Calculations on C26H32N4O8Zn [No. 2] with HSE06 yield a calculated E_g of 3.4 eV. With r2SCAN, we obtain for LaAl3(BO3)4 [R32] (at 300 K) a κ_ph of 10 W/mK, a monoisotopic lattice thermal conductivity of 10 W/mK, a phonon thermal conductivity κ_ph in grains of size 100 nm of 7.4 W/mK, a lattice contribution to the thermal diffusivity of 3.8 mm²/s, a volumetric specific heat at constant volume of 2.63 MJ/(m³ K) and an anharmonic linewidth/frequency (heat-capacity-weighted, %) of 1.1. With HSE06, we obtain for Li3BiSe3S [No. 8] a minimum optical phonon frequency ω_min at the Γ point (imaginary modes negative) of 59.19 1/cm. Calculations on Zr4SiC2(0001) [No. 194] with r2SCAN (remark: on (0001), next to Zr) yield a dissociation barrier of adsorbed NH3 (r2SCAN) of 0.20 eV, an E_TS(NH3 dissociation, r²SCAN) of -0.732 eV and a r2SCAN dissociative adsorption energy of NH3 (adjacent fragments) of -3.52 eV. With HSE06, we obtain for In 3d5/2 in ordered In0.25Al0.75As [No. 215] a binding energy with respect to the top of the valence band of 440.99 eV. With r2SCAN, we obtain for intermetallic CoZn [No. 123] a maximum sphere-projected spin moment of 1.82 Bohr magnetons. Calculations on intermetallic YScAgGa [No. 216] with r2SCAN yield a R at λ = 450 nm of 43 %, a R at λ = 550 nm of 44 %, a R at λ = 633 nm of 49 % and a R at λ = 650 nm of 50 %. Calculations on intermetallic Fe2Pd8Ag(100) [No. 12] (6.6 Å film) with PBEsol+DMFT yield a largest local d moment surviving at long times in the paramagnet of 3.174 Bohr magnetons and a largest instantaneous d-shell magnetic moment of 3.253 Bohr magnetons.